At the r2SCAN meta-GGA level, tetragonal ZnSr₃O₄ (I4̄2m, tetragonal) shows a ΔEf of -2.51 eV atom⁻¹. According to r2SCAN+rVV10, rhombohedral AlGeTe (R3̄m, rhombohedral) has a ΔEf of -0.33 eV atom⁻¹. According to HSE06 hybrid DFT, trigonal Ga₅InP₅Sb (P3m1, trigonal) has a ΔEf of -0.37 eV atom⁻¹. According to DFT (PBEsol), trigonal Ag₂MgTe₂ (P3̄m1, trigonal) has a ΔEf of -0.33 eV atom⁻¹. At the r2SCAN meta-GGA level, monoclinic RuPdO₄ (P2₁/c, monoclinic) shows a ΔEf of -0.85 eV atom⁻¹. According to r2SCAN meta-GGA, rhombohedral Pd₃Co₄ (R3̄m, rhombohedral) (no spin) has a ΔEf of 0.47 eV atom⁻¹. According to r2SCAN+U, orthorhombic FeSeO₄ (iron(II) selenate) (Pmn2₁, orthorhombic) has a ΔEf of -1.07 eV atom⁻¹. At the r2SCAN+rVV10 level, a statistically disordered mixed crystal of MoSSe (R3m, rhombohedral) shows a ΔEf of -0.87 eV atom⁻¹. At the MS-B86bl level, orthorhombic ordered YP₀.₇₅Sb₀.₂₅ (Cmmm, orthorhombic) (remark: doubtful: it includes the strain energy of another functional's geometry) shows a ΔEf of -1.55 eV atom⁻¹. According to r2SCAN+rVV10, triclinic Al₃Mn₅K₃SbO₁₈ (P1, triclinic) has a ΔEf of -2.34 eV atom⁻¹. At the r2SCAN+rVV10 level, Ba8Pt3Cu (R-3m) shows a ΔEf of -0.48 eV atom⁻¹. At the r2SCAN+rVV10 level, tetragonal NH₄AlI₄ (I4₁/a, tetragonal) shows a ΔEf of -0.61 eV atom⁻¹.